| Crystal | Symmetry | Functional | Result |
|---|---|---|---|
| Ca2Mg2CuP3 | P63/mmc | r2SCAN meta-GGA | rms displacement along one axis at 298 K (Ca) 0.091 Å; rms displacement along one axis at 298 K (Mg) 0.089 Å; rms displacement along one axis at 298 K (Cu) 0.096 Å; rms displacement along one axis at 298 K (P) 0.082 Å |
| MgCuAl2 | Cmcm | r2SCAN meta-GGA | rms displacement along one axis at 298 K (Mg) 0.109 Å; rms displacement along one axis at 298 K (Cu) 0.082 Å; rms displacement along one axis at 298 K (Al) 0.085 Å |
| CaMgP2O7 | P-1 | r2SCAN meta-GGA | rms displacement along one axis at 298 K (Ca) 0.103 Å; rms displacement along one axis at 298 K (Mg) 0.081 Å; rms displacement along one axis at 298 K (P) 0.068 Å; rms displacement along one axis at 298 K (O) 0.091 Å |
| Sr2TmSbO6 | P21/c | r2SCAN meta-GGA | rms displacement along one axis at 298 K (Sr) 0.085 Å; rms displacement along one axis at 298 K (Tm) 0.058 Å; rms displacement along one axis at 298 K (Sb) 0.051 Å; rms displacement along one axis at 298 K (O) 0.088 Å |
| NaCsS | P4/nmm, No. 129 | r²SCAN+rVV10 | rms displacement along one axis at 298 K (Cs) 0.149 Å; rms displacement along one axis at 298 K (Na) 0.135 Å; rms displacement along one axis at 298 K (S) 0.124 Å |
| CaSr3S4 | Cmmm, No. 65 | r²SCAN+rVV10 | rms displacement along one axis at 298 K (Sr) 0.088 Å; rms displacement along one axis at 298 K (Ca) 0.095 Å; rms displacement along one axis at 298 K (S) 0.091 Å |
| Ge2SeS | P21/m, No. 11 | r²SCAN+rVV10 | rms displacement along one axis at 298 K (Ge) 0.120 Å; rms displacement along one axis at 298 K (Se) 0.114 Å; rms displacement along one axis at 298 K (S) 0.114 Å |
| CdS | P63mc | r²SCAN+rVV10 | rms displacement along one axis at 298 K (Cd) 0.138 Å; rms displacement along one axis at 298 K (S) 0.124 Å |
| TaS3 | C2/m | r²SCAN+rVV10 | rms displacement along one axis at 298 K (Ta) 0.076 Å; rms displacement along one axis at 298 K (S) 0.089 Å |
| V4Ba3O13 | C2/c, No. 15 | r2SCAN meta-GGA | rms displacement along one axis at 298 K (Ba) 0.114 Å; rms displacement along one axis at 298 K (V) 0.108 Å; rms displacement along one axis at 298 K (O) 0.149 Å |
| FeZnAgF6 | P-31c, No. 163 | r²SCAN+U | rms displacement along one axis at 298 K (Ag) 0.130 Å; rms displacement along one axis at 298 K (Zn) 0.122 Å; rms displacement along one axis at 298 K (Fe) 0.113 Å; rms displacement along one axis at 298 K (F) 0.143 Å |
| ScBa2AsO6 | Fm-3m, No. 225 | r2SCAN meta-GGA | rms displacement along one axis at 298 K (Ba) 0.065 Å; rms displacement along one axis at 298 K (Sc) 0.064 Å; rms displacement along one axis at 298 K (As) 0.050 Å; rms displacement along one axis at 298 K (O) 0.073 Å |
| TiBiSbO6 | P-31c, No. 163 | r2SCAN meta-GGA | rms displacement along one axis at 298 K (Bi) 0.090 Å; rms displacement along one axis at 298 K (Ti) 0.077 Å; rms displacement along one axis at 298 K (Sb) 0.064 Å; rms displacement along one axis at 298 K (O) 0.085 Å |
| TaSr2N3 | C2/c, No. 15 | r2SCAN meta-GGA | rms displacement along one axis at 298 K (Sr) 0.092 Å; rms displacement along one axis at 298 K (Ta) 0.067 Å; rms displacement along one axis at 298 K (N) 0.102 Å |
| strontium pyroantimonate weberite | - | r2SCAN meta-GGA | rms displacement along one axis at 298 K (Sr) 0.087 Å; rms displacement along one axis at 298 K (Sb) 0.052 Å; rms displacement along one axis at 298 K (O) 0.080 Å |
| PdP2 (palladium diphosphide) | Pa-3, No. 205 | r2SCAN meta-GGA | rms displacement along one axis at 298 K (Pd) 0.055 Å; rms displacement along one axis at 298 K (P) 0.062 Å |
| In3AuO6 | P-1, No. 2 | r2SCAN meta-GGA | rms displacement along one axis at 298 K (Au) 0.061 Å; rms displacement along one axis at 298 K (In) 0.068 Å; rms displacement along one axis at 298 K (O) 0.078 Å |
| Pd2BaS4 | P21/m, No. 11 | r2SCAN meta-GGA | rms displacement along one axis at 298 K (Ba) 0.117 Å; rms displacement along one axis at 298 K (Pd) 0.092 Å; rms displacement along one axis at 298 K (S) 0.101 Å |
| K2MoO2S2 | C2/c | r²SCAN+rVV10 | rms displacement along one axis at 298 K (K) 0.153 Å; rms displacement along one axis at 298 K (Mo) 0.124 Å; rms displacement along one axis at 298 K (O) 0.150 Å; rms displacement along one axis at 298 K (S) 0.150 Å |
| In6PtSi2O9 | Fm-3m, No. 225 | r2SCAN meta-GGA | rms displacement along one axis at 298 K (Pt) 0.062 Å; rms displacement along one axis at 298 K (In) 0.078 Å; rms displacement along one axis at 298 K (Si) 0.063 Å; rms displacement along one axis at 298 K (O) 0.083 Å |